DFT results

Co2 Ni1 Se6 (space group #12) | r2SCAN+rVV10 | mean Bader charge (Ni): 0.47 e | mean Bader charge (Co): 0.54 e | mean Bader charge (Se): -0.26 e
Cu1 Pt2 (space group #62) | r2SCAN meta-GGA | mean Bader charge (Pt): -0.19 e | mean Bader charge (Cu): 0.39 e
Ba1 Ge1 O4 Sr1 (space group #19) | r2SCAN meta-GGA | mean Bader charge (Ba): 1.59 e | mean Bader charge (Sr): 1.64 e | mean Bader charge (Ge): 2.35 e | mean Bader charge (O): -1.40 e
Hf3 Ni2 Zn3 (space group #189) | r2SCAN meta-GGA | mean Bader charge (Hf): 1.51 e | mean Bader charge (Ni): -1.43 e | mean Bader charge (Zn): -0.56 e
Fe5 Ta4 Ti1 (space group #123) | r2SCAN meta-GGA | mean Bader charge (Ti): 1.27 e | mean Bader charge (Ta): 0.83 e | mean Bader charge (Fe): -0.92 e
Cr1 O3 Sc1 (space group #62) | r2SCAN+U | mean Bader charge (Sc): 2.10 e | mean Bader charge (Cr): 1.86 e | mean Bader charge (O): -1.32 e
Ti4GeC2 (space group Cmcm) | r2SCAN meta-GGA | mean Bader charge (Ti): 1.43 e | mean Bader charge (Ge): -1.61 e | mean Bader charge (C): -2.05 e
SrAg6Al2 (space group P4/mmm) | r2SCAN meta-GGA | mean Bader charge (Sr): 1.40 e | mean Bader charge (Ag): -0.45 e | mean Bader charge (Al): 0.66 e
C3 Nb1 V5 (space group #12) | r2SCAN meta-GGA | mean Bader charge (Nb): 1.06 e | mean Bader charge (V): 1.01 e | mean Bader charge (C): -2.04 e
BaCaPtGa (space group Amm2) | r2SCAN meta-GGA | mean Bader charge (Ba): 1.16 e | mean Bader charge (Ca): 1.31 e | mean Bader charge (Pt): -1.79 e | mean Bader charge (Ga): -0.69 e
Y2Sc3Pt4 (space group P21/c) | r2SCAN meta-GGA | mean Bader charge (Y): 1.76 e | mean Bader charge (Sc): 1.60 e | mean Bader charge (Pt): -2.08 e
half-Heusler YPtSb | r2SCAN meta-GGA | mean Bader charge (Y): 1.76 e | mean Bader charge (Pt): -1.50 e | mean Bader charge (Sb): -0.27 e
C₁₁H₂₀N₂O₂ (space group #7) | r2SCAN+rVV10 | mean Bader charge (C): 0.37 e | mean Bader charge (H): 0.06 e | mean Bader charge (O): -1.27 e | mean Bader charge (N): -1.33 e
Ag1 Cl2 Rb1 (space group #63) | r2SCAN+rVV10 | mean Bader charge (Rb): 0.86 e | mean Bader charge (Ag): 0.55 e | mean Bader charge (Cl): -0.71 e
S1 Se1 (space group #70) | r2SCAN+rVV10 | mean Bader charge (Se): 0.24 e | mean Bader charge (S): -0.24 e
InSnSb (space group Cm) | r2SCAN+rVV10 | mean Bader charge (In): 0.29 e | mean Bader charge (Sn): 0.11 e | mean Bader charge (Sb): -0.40 e